{"formula": "TiPt7", "sg": "I4/mmm, #139", "xc": "PBEsol+DMFT", "Sommerfeld coefficient γ [mJ/(mol K²)]": 17.808}
{"formula": "CdI2", "sg": "R-3m, #166", "xc": "r2SCAN+rVV10", "vibrational contribution to the entropy at 50 K [J/(mol K)]": 37.8, "vibrational contribution to the entropy at 100 K [J/(mol K)]": 78.6, "vibrational contribution to the entropy at 200 K [J/(mol K)]": 126.9, "vibrational contribution to the entropy at 298 K [J/(mol K)]": 156.3, "vibrational contribution to the entropy at 600 K [J/(mol K)]": 208.2, "vibrational contribution to the entropy at 1000 K [J/(mol K)]": 246.3, "experiment": "CdI2 (hexagonal): standard entropy 161.1 J/(mol K) (298 K)"}
{"formula": "SrAu4S3", "sg": "R-3c, #167", "xc": "PET-MAD, harmonic, at constant volume, on a structure that the potential relaxed and DFT didn't", "harmonic phonon heat capacity at 298 K calculated with a machine-learned potential [J/(mol K)]": 186.4}
{"formula": "Ta3MoMn2", "sg": "P4/mmm, #123", "xc": "r2SCAN", "energy above hull (E_hull) [meV atom⁻¹]": 53, "cohesive energy Ec [eV per atom]": 6.09, "DOS at the Fermi level [per eV per atom]": 0.58, "bare Sommerfeld coefficient [mJ/(mol K²)]": 8.22, "D_calc [g/cc]": 13.79, "E_form (SOC) [eV per atom]": -0.111}
{"formula": "MgTiRuIr", "sg": "F-43m, #216", "xc": "PBEsol+DMFT", "Sommerfeld coefficient γ [mJ/(mol K²)]": 7.164}
{"formula": "Sc3CuAl3", "sg": "Imm2, #44", "xc": "r2SCAN", "energy above hull (E_hull) [meV atom⁻¹]": 60, "cohesive energy Ec [eV per atom]": 4.25, "DOS at the Fermi level [per eV per atom]": 0.66, "bare Sommerfeld coefficient [mJ/(mol K²)]": 10.92, "D_calc [g/cc]": 3.53}
{"formula": "Sc5P3", "sg": "P63/mcm, #193", "xc": "r2SCAN", "energy above hull (E_hull) [meV atom⁻¹]": 18, "cohesive energy Ec [eV per atom]": 5.10, "DOS at the Fermi level [per eV per atom]": 0.65, "bare Sommerfeld coefficient [mJ/(mol K²)]": 12.24, "D_calc [g/cc]": 3.67}
{"formula": "MnCoIrSi", "sg": "F-43m", "xc": "r2SCAN", "isochoric heat capacity CV at T = 50 K [J/(mol K)]": 16.0, "isochoric heat capacity CV at T = 100 K [J/(mol K)]": 48.0, "isochoric heat capacity CV at T = 200 K [J/(mol K)]": 80.0, "isochoric heat capacity CV at T = 298 K [J/(mol K)]": 90.0, "isochoric heat capacity CV at T = 600 K [J/(mol K)]": 97.2, "isochoric heat capacity CV at T = 1000 K [J/(mol K)]": 98.8}
{"formula": "CaCu2Si2", "sg": "Fmmm", "xc": "PBEsol", "average linear CTE at 300 K [×10⁻⁶ K⁻¹]": 12.68, "Gruneisen gamma at 300 K": 1.619, "isobaric heat capacity at 300 K [J/(mol K)]": 115.95, "entropy at 298.15 K [J/(mol K)]": 140.00}
{"formula": "CuNiPdSe4", "sg": "Imma, #74", "xc": "r2SCAN", "energy above hull (E_hull) [meV atom⁻¹]": 0.0, "cohesive energy Ec [eV per atom]": 3.57, "DOS at the Fermi level [per eV per atom]": 0.42, "bare Sommerfeld coefficient [mJ/(mol K²)]": 6.93, "D_calc [g/cc]": 6.66}
{"formula": "TiVF6", "sg": "R-3, #148", "xc": "r2SCAN+U", "vibrational contribution to the entropy at 50 K [J/(mol K)]": 12.0, "vibrational contribution to the entropy at 100 K [J/(mol K)]": 47.2, "vibrational contribution to the entropy at 200 K [J/(mol K)]": 120.8, "vibrational contribution to the entropy at 298 K [J/(mol K)]": 180.8, "vibrational contribution to the entropy at 600 K [J/(mol K)]": 305.6, "vibrational contribution to the entropy at 1000 K [J/(mol K)]": 404.8}
{"formula": "VW2GeSi5(100) slab", "sg": "Fmm2, #42", "case": "4.5 Å film", "xc": "PBEsol+DMFT", "Sommerfeld coefficient γ [mJ/(mol K²)]": 12.834}
{"formula": "HfRh5P", "sg": "P4/mmm, #123", "xc": "r2SCAN", "energy above hull (E_hull) [meV atom⁻¹]": 13, "cohesive energy Ec [eV per atom]": 6.07, "DOS at the Fermi level [per eV per atom]": 0.52, "bare Sommerfeld coefficient [mJ/(mol K²)]": 8.61, "D_calc [g/cc]": 11.76, "E_form (SOC) [eV per atom]": -0.792}
{"formula": "Ti4WAu3", "sg": "P4/mmm, #123", "xc": "r2SCAN", "energy above hull (E_hull) [meV atom⁻¹]": 67, "cohesive energy Ec [eV per atom]": 4.95, "DOS at the Fermi level [per eV per atom]": 0.88, "bare Sommerfeld coefficient [mJ/(mol K²)]": 16.56, "D_calc [g/cc]": 11.9, "E_form (SOC) [eV per atom]": -0.357}
{"formula": "LaYCo2Ge4", "sg": "Amm2, #38", "xc": "r2SCAN", "energy above hull (E_hull) [meV atom⁻¹]": 12, "cohesive energy Ec [eV per atom]": 4.76, "DOS at the Fermi level [per eV per atom]": 0.42, "bare Sommerfeld coefficient [mJ/(mol K²)]": 7.92, "D_calc [g/cc]": 7.16}
{"formula": "CaNi2GeN", "sg": "Cmcm, #63", "xc": "r2SCAN", "energy above hull (E_hull) [meV atom⁻¹]": 71, "cohesive energy Ec [eV per atom]": 4.55, "DOS at the Fermi level [per eV per atom]": 0.47, "bare Sommerfeld coefficient [mJ/(mol K²)]": 5.50, "D_calc [g/cc]": 5.97}